PdMgBa6 [Amm2, orthorhombic] by r²SCAN → bulk modulus 10 GPa